DFT results

We ran r²SCAN on V3CrFe2 [P4/mmm] and found that its V 3d orbital occupancy per atom is 3.9, its vanadium 3d band centre (filled states only, Fermi level at zero) is -2.12 eV, its Cr 3d orbital occupancy per atom is 5.2, its chromium 3d band centre (filled states only, Fermi level at zero) is -1.91 eV, its Fe 3d orbital occupancy per atom is 6.7 and its iron 3d band centre (filled states only, Fermi level at zero) is -3.05 eV.
We ran r²SCAN on As2 Cu4 Y1 [P4<sub>2</sub>/mnm] and found that its Y 4d orbital occupancy per atom is 2.3, its yttrium 4d band centre (filled states only, Fermi level at zero) is -3.41 eV, its Cu 3d orbital occupancy per atom is 9.7, its copper 3d band centre (filled states only, Fermi level at zero) is -3.53 eV, its As 4s orbital occupancy per atom is 1.6 and its arsenic 4s band centre (filled states only, Fermi level at zero) is -12.28 eV.
We ran r²SCAN on Mn8 Sc1 Zr3 [Cm] and found that its Sc 3d orbital occupancy per atom is 1.9, its scandium 3d band centre (filled states only, Fermi level at zero) is -1.56 eV, its Zr 4d orbital occupancy per atom is 3.3, its zirconium 4d band centre (filled states only, Fermi level at zero) is -1.70 eV, its Mn 3d orbital occupancy per atom is 5.6 and its manganese 3d band centre (filled states only, Fermi level at zero) is -2.85 eV.
When Co5 Ti4 Zn1 [P4/mmm] is calculated with r²SCAN, the Ti 3d orbital occupancy per atom is 3.0, the titanium 3d band centre (filled states only, Fermi level at zero) is -2.42 eV, the Co 3d orbital occupancy per atom is 7.8, the cobalt 3d band centre (filled states only, Fermi level at zero) is -2.50 eV, the Zn 3d orbital occupancy per atom is 9.9 and the zinc 3d band centre (filled states only, Fermi level at zero) is -7.40 eV.
We ran r²SCAN on Cu1 Pd14 Si1 [Amm2] and found that its Pd 4d orbital occupancy per atom is 9.3, its palladium 4d band centre (filled states only, Fermi level at zero) is -2.57 eV, its Cu 3d orbital occupancy per atom is 9.8, its copper 3d band centre (filled states only, Fermi level at zero) is -2.10 eV, its Si 3p orbital occupancy per atom is 2.5 and its silicon 3p band centre (filled states only, Fermi level at zero) is -4.63 eV.
We ran r2SCAN+rVV10 on Ca11 In1 Sb9 [Iba2] and found that its In 5s orbital occupancy per atom is 1.2, its centroid of the occupied In 5s PDOS (E<sub>VBM</sub> = 0) is -6.25 eV, its In 5p orbital occupancy per atom is 2.2, its Sb 5s orbital occupancy per atom is 1.7, its centroid of the occupied Sb 5s PDOS (E<sub>VBM</sub> = 0) is -8.76 eV and its Sb 5p orbital occupancy per atom is 4.6.
We ran r²SCAN on Y3RhPt2GaSn2 [Amm2] and found that its Ga 4s orbital occupancy per atom is 1.2, its gallium 4s band centre (filled states only, Fermi level at zero) is -6.51 eV, its Ga 4p orbital occupancy per atom is 2.3, its gallium 4p band centre (filled states only, Fermi level at zero) is -2.51 eV, its Sn 5s orbital occupancy per atom is 1.3 and its tin 5s band centre (filled states only, Fermi level at zero) is -7.87 eV.
When Li1 Rb2 Te2 Tl1 [Ibam] is calculated with r2SCAN+rVV10, the Rb 4p orbital occupancy per atom is 6.0, the centroid of the occupied Rb 4p PDOS (E<sub>VBM</sub> = 0) is -11.85 eV, the Tl 6s orbital occupancy per atom is 1.9, the centroid of the occupied Tl 6s PDOS (E<sub>VBM</sub> = 0) is -5.18 eV, the Tl 6p orbital occupancy per atom is 1.3 and the Te 5s orbital occupancy per atom is 1.8.